First-principles data

BaSnTe2 (P21/c); r²SCAN+rVV10 shifted to the HSE06 gap; theoretical blueshift of the absorption onset from the bandgap: 0.12 eV; direct absorption onset at α = 10 μm⁻¹: 2.11 eV; theoretical maximum power conversion efficiency of a 0.5 μm thick solar cell from direct absorption: 21.2 %
Na5SnAs3 (P21/c); r²SCAN shifted to the HSE06 gap; theoretical blueshift of the absorption onset from the bandgap: 0.14 eV; direct absorption onset at α = 10 μm⁻¹: 1.82 eV; α at 589 nm (direct transitions only): 18 per μm; theoretical maximum power conversion efficiency of a 0.5 μm thick solar cell from direct absorption: 28.9 %
Ba2PdIrO6 (C2/m); r²SCAN shifted to the HSE06 gap; theoretical blueshift of the absorption onset from the bandgap: 0.12 eV; direct absorption onset at α = 10 μm⁻¹: 1.82 eV; α at 589 nm (direct transitions only): 0.63 per μm; theoretical maximum power conversion efficiency of a 0.5 μm thick solar cell from direct absorption: 21.7 %
IrAsS4 (#12); r²SCAN+rVV10 shifted to the HSE06 gap; theoretical blueshift of the absorption onset from the bandgap: 0.68 eV; direct absorption onset at α = 10 μm⁻¹: 1.95 eV; α at 589 nm (direct transitions only): 15 per μm; theoretical maximum power conversion efficiency of a 0.5 μm thick solar cell from direct absorption: 14.3 %
HgCdAt4 (P-4m2); r²SCAN shifted to the HSE06 gap + spin-orbit coupling; theoretical blueshift of the absorption onset from the bandgap: 0.10 eV; direct absorption onset at α = 10 μm⁻¹: 1.81 eV; α at 589 nm (direct transitions only): 15 per μm; theoretical maximum power conversion efficiency of a 0.5 μm thick solar cell from direct absorption: 22.2 %
Bi2Cu2ZrO4Se2 (#139); r²SCAN shifted to the HSE06 gap + spin-orbit coupling; theoretical blueshift of the absorption onset from the bandgap: 0.30 eV; direct absorption onset at α = 10 μm⁻¹: 1.77 eV; α at 589 nm (direct transitions only): 30 per μm; theoretical maximum power conversion efficiency of a 0.5 μm thick solar cell from direct absorption: 21.9 %
LiGd2AsS2 (#71); r²SCAN shifted to the HSE06 gap; theoretical blueshift of the absorption onset from the bandgap: 0.57 eV; direct absorption onset at α = 10 μm⁻¹: 2.13 eV; theoretical maximum power conversion efficiency of a 0.5 μm thick solar cell from direct absorption: 16.0 %
CsRbAu4P2 (#119); r²SCAN+rVV10 shifted to the HSE06 gap; theoretical blueshift of the absorption onset from the bandgap: 0.01 eV; direct absorption onset at α = 10 μm⁻¹: 1.83 eV; α at 589 nm (direct transitions only): 35 per μm; theoretical maximum power conversion efficiency of a 0.5 μm thick solar cell from direct absorption: 32.4 %